Calculated properties

At the PBE level, Hf4 S5 Se3 [Cm, #8] shows a unit cell volume of 580.3 Å³ and a number of atoms in the cell of 24.

According to PBEsol, CaMoO4 [P4/nbm] has a unit cell volume (Z = 2) of 151.3 Å³.

At the PET-OMAD-S (machine-learned potential) level, Mo3 N7 Ti4 [C2/m, #12] shows a unit cell volume of 268.0 Å³ and a number of atoms in the cell of 28.

At the r2SCAN level, Ge2 Rh1 Sr2 [C2/m, #12] shows a unit cell volume (Z = 4) of 496.6 Å³.

According to SevenNet-0 (machine-learned potential), Cd2Mg3ZnTe6 [P1] has a unit cell volume of 410.0 Å³ and a number of formula units Z of 1.

According to r2SCAN+rVV10, C7H7CuNO6 [C2/c, #15] has a unit cell volume of 783.2 Å³, a number of formula units Z of 4 and a volume per atom of 8.900 Å³.

At the MACE-MPA-0 (machine-learned potential) level, Ta1 Ti2 W3 [P3m1, #156] shows a unit cell volume (Z = 1) of 98.99 Å³.

According to r2SCAN, Sc6P5Cl [C2/m] has a unit cell volume (24 atoms) of 452.4 Å³.

At the r2SCAN level, TiNb2Si2 [P4/mbm] shows a unit cell volume (10 atoms) of 155.3 Å³.

At the PBE level, Cu2 Ti1 Zr1 [P4/mmm, #123] shows a unit cell volume of 63.83 Å³ and a number of atoms in the cell of 4.

At the r2SCAN level, Ba2CaZn3O3S3 [R3] shows a unit cell volume (hexagonal axes, 36 atoms) of 714.1 Å³.

According to PBEsol, tetragonal lanthanum oxide chloride has a unit cell volume of 113.5 Å³ and a number of formula units Z of 2.

According to rigid-ion Morse (force field), alpha-PbO2-type tin(IV) oxide [Pbcn, #60] has a unit cell volume (Z = 4) of 142.2 Å³.

According to SevenNet-0 (machine-learned potential), Ag1 Cd1 O4 V1 [Pnma, #62] has a unit cell volume (28 atoms) of 394.0 Å³.

According to r2SCAN, Fe17 Ti3 [I4/mcm, #140] has a unit cell volume (Z = 4) of 1052 Å³.

At the HSE06 level, Zr2CoNiPb2 [P-4m2] shows a unit cell volume (Z = 1) of 119.6 Å³.

According to PBE+D3(BJ), hexagonal close-packed elemental lithium has a unit cell volume (2 atoms) of 37.84 Å³.

At the SG4 level, Au2 Pt1 Zn3 [P4/mmm, #123] shows a unit cell volume of 89.14 Å³, a number of atoms in the cell of 6 and a volume per atom of 14.86 Å³.

At the r2SCAN+D4 level, scandium trichloride [R-3, #148] shows a unit cell volume (hexagonal axes) of 625.9 Å³ and a number of formula units Z of 6.

According to AM05, Al1 N2 Sc1 [P3m1, #156] has a unit cell volume of 49.10 Å³, a number of atoms in the cell of 4 and a volume per atom of 12.28 Å³.

According to PBE+D3(BJ), S1 Te1 W1 [R3m, #160] has a unit cell volume (hexagonal axes, 9 atoms) of 183.1 Å³ and a volume per atom of 20.35 Å³.

At the PET-OMAD-S+D3(BJ) (machine-learned potential) level, Al4 As6 In3 N1 [R3m, #160] shows a unit cell volume (hexagonal axes, 42 atoms) of 945.3 Å³.

According to r2SCAN+U, CrP2O6 [C2/c] has a unit cell volume of 430.2 Å³ and a number of atoms in the cell of 36.

At the rev-vdW-DF2 level, Al2 Cu2 Ti1 [I4/mmm, #139] shows a unit cell volume (Z = 2) of 142.6 Å³.